Simulation summary

We ran r²SCAN on LaRuSbO6 in P312 and found that its density is 6.09 g/cm³ and its cohesive energy is 5.39 eV/atom.
When RhSi<sub>4</sub>O<sub>8</sub>N<sub>2</sub>Br in P2<sub>1</sub>/m is calculated with r2SCAN+rVV10, the density is 2.94 g/cm³, the energy above competing phases is 98 meV/atom and the cohesive energy is 5.93 eV/atom.
When ThZnSi<sub>2</sub> in P-3m1 is calculated with r²SCAN, the density is 7.19 g/cm³, the energy above competing phases is 42 meV/atom, the cohesive energy is 4.66 eV/atom and the states at Fermi level is 0.22 per eV per atom.
We ran r²SCAN on LuTi<sub>3</sub>Nb<sub>2</sub>Mn<sub>12</sub> in Cm and found that its density is 7.14 g/cm³, its cohesive energy is 3.93 eV/atom and its states at Fermi level is 0.83 per eV per atom.
When Cu3TiO4 in P2/m is calculated with r2SCAN+U+rVV10, the density is 5.54 g/cm³ and the energy above competing phases is 66 meV/atom.
We ran r²SCAN on Zr<sub>3</sub>Ge<sub>2</sub> in P4/mbm and found that its density is 7.14 g/cm³, its energy above competing phases is -3 meV/atom, its cohesive energy is 5.86 eV/atom and its states at Fermi level is 0.76 per eV per atom.
When RbBa<sub>3</sub>Ir<sub>6</sub>O<sub>19</sub> in R3 is calculated with r²SCAN, the density is 7.69 g/cm³, the energy above competing phases is 13 meV/atom, the cohesive energy is 5.00 eV/atom and the states at Fermi level is 0.22 per eV per atom.
When amorphous Ni75Cu17Si8 is calculated with r²SCAN (remark: a learned potential made the glass; some cells are partly ordered), the density is 8.66 g/cm³.
When Rh15Pt9Sn4 in R-3m is calculated with r²SCAN, the density is 14.90 g/cm³, the cohesive energy is 5.38 eV/atom and the states at Fermi level is 1.105 per eV per atom.
When Ge<sub>2</sub>H<sub>6</sub>O<sub>2</sub>Se in Cmcm is calculated with HSE06+D3, the density is 2.762 g/cm³, the mean distance to the nearest neighbour is 1.550 Å, the lattice constant a is 7.628 Å, the lattice constant b is 9.518 Å, the lattice constant c is 8.687 Å and the mean distance from the Se site to its 2 nearest neighbours is 1.648 Å.
When SrZnAl<sub>2</sub>S<sub>5</sub> in Pna2<sub>1</sub> is calculated with r²SCAN, the density is 2.95 g/cm³, the energy above competing phases is 85 meV/atom and the cohesive energy is 4.26 eV/atom.
We ran r²SCAN on ScTa3N6 in R3 and found that its density is 9.53 g/cm³, its energy above competing phases is 80 meV/atom and its cohesive energy is 7.04 eV/atom.
We ran r2SCANh on Lu<sub>15</sub>MgTi<sub>7</sub>SbO<sub>40</sub> in P1 and found that its density is 7.00 g/cm³ and its energy above competing phases is 87 meV/atom.
We ran PBEsol on barium metastannate in R-3c and found that its density is 7.209 g/cm³, its lattice constant a is 5.829 Å and its lattice constant c is 14.28 Å. Experimentally, BaSnO3 (Pm-3m) has a density of 7.238 g/cm³.
We ran r²SCAN on Al2Ge2O7 in P43212 and found that its density is 4.422 g/cm³, its mean distance to the nearest neighbour is 1.786 Å, its lattice constant a is 6.778 Å, its lattice constant c is 10.17 Å and its mean distance from the Al site to its 7 nearest neighbours is 2.154 Å.
We ran r²SCAN on yttrium platinum antimonide in F-43m and found that its density is 9.44 g/cm³, its energy above competing phases is -173 meV/atom and its cohesive energy is 5.47 eV/atom.
We ran r²SCAN on barium tetraborate in P2<sub>1</sub>2<sub>1</sub>2 and found that its density is 4.57 g/cm³, its energy above competing phases is 14 meV/atom and its cohesive energy is 6.68 eV/atom. Experiment gives BaB4O7 (monoclinic, P21/c) a density of 3.57 g/cm³ (single crystal).
We ran r2SCAN+rVV10 on Nb<sub>3</sub>SeS<sub>3</sub> in P6<sub>3</sub>/m and found that its density is 5.31 g/cm³, its energy above competing phases is 42 meV/atom, its cohesive energy is 5.81 eV/atom and its states at Fermi level is 0.43 per eV per atom.
When yttrium(III) fluoride in P-3c1 is calculated with r²SCAN, the density is 5.28 g/cm³, the energy above competing phases is 27 meV/atom and the cohesive energy is 6.15 eV/atom. Measurements on YF3 (Pnma) find a cohesive energy of 6.14 eV per atom (heats of formation). Measurements on YF3 (orthorhombic YF3 type, Pnma) find a density of 5.069 g/cm³ (X-ray density, X-ray diffraction).
We ran r²SCAN on amorphous Cu71Zr29 (remark: a learned potential made the glass) and found that its density is 7.98 g/cm³.
When U<sub>2</sub>Cu<sub>4</sub>As<sub>5</sub> in I4/mmm is calculated with r²SCAN, the density is 9.32 g/cm³.
When defect chalcopyrite zinc selenogallate is calculated with r²SCAN, the density is 5.10 g/cm³, the energy above competing phases is -26 meV/atom and the cohesive energy is 3.24 eV/atom. Experimentally, ZnGa2Se4 (I-4) has a density of 5.21 g/cm³ (defect chalcopyrite, structure uncertain).
When Sb<sub>2</sub>F<sub>5</sub> in P2<sub>1</sub> is calculated with r2SCAN+rVV10, the density is 4.87 g/cm³, the energy above competing phases is 57 meV/atom and the cohesive energy is 3.77 eV/atom.
We ran r²SCAN on TaWRe in I4mm and found that its density is 18.92 g/cm³, its cohesive energy is 8.04 eV/atom and its states at Fermi level is 0.41 per eV per atom.
When La(NH<sub>2</sub>)I<sub>2</sub> in Cmcm is calculated with r2SCAN+D4, the density is 4.49 g/cm³.
We ran r2SCAN+rVV10 on NaSrHg in Pnma and found that its density is 5.37 g/cm³, its energy above competing phases is 51 meV/atom, its cohesive energy is 1.62 eV/atom and its states at Fermi level is 0.59 per eV per atom.
When amorphous Ti<sub>14</sub>Te<sub>19.3</sub>O<sub>66.7</sub> is calculated with r2SCAN+rVV10 (remark: a learned potential made the glass), the density is 4.90 g/cm³.
When NbNi<sub>2</sub>Ru in P4/mmm is calculated with r²SCAN, the density is 10 g/cm³.
We ran r²SCAN on Sr<sub>2</sub>ZnSiS<sub>5</sub> in Pbca and found that its density is 3.35 g/cm³, its energy above competing phases is 50 meV/atom and its cohesive energy is 4.31 eV/atom.
When La<sub>4</sub>Ni<sub>2</sub>HfTiO<sub>12</sub> in P-1 is calculated with r2SCAN+U, the density is 7.16 g/cm³ and the energy above competing phases is 18 meV/atom.
We ran PBEsol on MgSc3Mn2 in P4/mmm and found that its density is 4.105 g/cm³, its mean distance to the nearest neighbour is 2.789 Å, its lattice constant a is 3.158 Å, its lattice constant c is 10.91 Å and its mean distance from the Mn site to its 8 nearest neighbours is 2.723 Å.
When La<sub>3</sub>BiO<sub>6</sub> in R-3 is calculated with r²SCAN, the density is 6.61 g/cm³, the energy above competing phases is 56 meV/atom and the cohesive energy is 6.17 eV/atom.